First-principles data

When CsRb2KS2 (space group #115) is calculated with PBEsol, the mean clamped-ion dielectric constant is 3.354, the static refractive index n(0) averaged over directions is 1.831 and the Δn (ne − no) is 0.002. We ran PBEsol on InAl3As2Sb2 (space group #8) (remark: doubtful) and found that its mean clamped-ion dielectric constant is 12.09 and its static refractive index n(0) averaged over directions is 3.477. We ran PBEsol on Cs2Na2OAt2 (space group #139) (remark: doubtful) and found that its mean clamped-ion dielectric constant is 3.781 and its static refractive index n(0) averaged over directions is 1.944. When MgZnSeS (space group #9) is calculated with PBEsol, the mean clamped-ion dielectric constant is 5.464 and the static refractive index n(0) averaged over directions is 2.337.